Simulation summary

Ti4CN (Cmmm, No. 65) | PET-MAD-S 1.6 (machine-learned potential) | volume of the unit cell (12 atoms): 152.3 Å³ | volume per atom: 12.69 Å³
NaHS (P21/m, No. 11) | TPSS | volume of the conventional unit cell: 104.6 Å³ | number of formula units Z: 2
BiAsO4 (P21/m, No. 11) | PBE | cell volume V (Z = 2): 189.4 Å³
KCP (Cc, No. 9) | TM | unit cell volume (Z = 4): 338.1 Å³ | volume per atom: 28.18 Å³
MgInF5 (Immm) | MS0 | cell volume V: 191.6 Å³ | number of atoms in the cell: 14
LiBrF4 (I-4) | PET-MAD-S 1.6 (machine-learned potential) | unit cell volume: 177.4 Å³ | number of atoms in the cell: 12
GdAgGe (P-62m, No. 189) | rVV10 | unit cell volume: 196.4 Å³ | number of formula units Z: 3
CsRbSn2I6 (Fm-3m, No. 225) | r²SCAN+rVV10 | volume of the conventional unit cell (40 atoms): 1860 Å³
VNIF3 (P-1, No. 2) | r²SCAN+D3(BJ) | cell volume (12 atoms): 225.1 Å³
Ca2MnS3 (Pnma, No. 62) | r2SCAN | unit cell volume (24 atoms): 519.1 Å³
ScNbO4 (P21/c) | PET-OMat-S (machine-learned potential) | unit-cell volume: 135.5 Å³ | number of formula units Z: 2
Ag2PdCoF6 (P-1, No. 2) | r2SCAN | cell volume V (Z = 1): 131.1 Å³
Ba4MgSi2N6 (Fddd, No. 70) | r²SCAN+rVV10 | conventional cell volume: 1808 Å³ | number of formula units Z: 8
Ti4O5 (I4/m, No. 87) | PBE | unit cell volume (Z = 2): 184.2 Å³ | volume per atom: 10.23 Å³
MgHgZn2S4 (R3m, No. 160) | LDA | volume of the conventional unit cell (hexagonal axes): 504.1 Å³ | number of formula units Z: 3
Na2Nb2Sb2O (I4/mmm, No. 139) | r2SCAN | cell volume V: 298.3 Å³ | number of formula units Z: 2
Hg6S3Se2Te (Cm, No. 8) | PET-OMAD-S (machine-learned potential) | cell volume: 669.4 Å³ | number of formula units Z: 2
Mn3FeRh2As3 (Amm2) | r2SCAN | volume of the conventional unit cell (Z = 2): 266.6 Å³ | volume per atom: 14.81 Å³
Rb2PoCl6 (Fm-3m, No. 225) | MS-B86bl | cell volume (Z = 4): 1337 Å³ | volume per atom: 37.13 Å³
BiHf4Zr3O16 (P1) | r2SCAN | volume of the unit cell: 554.4 Å³ | number of atoms in the cell: 48 | volume per atom: 11.55 Å³
Cs2O (P-3m1, No. 164) | r²SCAN+rVV10 | unit cell volume (3 atoms): 97.29 Å³
Zr2CuAs4 (P-4m2, No. 115) | LDA | unit cell volume: 123.4 Å³ | number of formula units Z: 1
CsY2TlTe4 (P-6m2) | B3PW91 | unit cell volume: 300.0 Å³ | number of formula units Z: 1
Mn3Sn(PO4)6 (P1, No. 1) | r²SCAN+U | cell volume (34 atoms): 422.3 Å³ | volume per atom: 12.42 Å³